Calculated properties

chalcopyrite BeGeP$_{2}$ by HSE06+D3 → net magnetic moment 0.00 μB/atom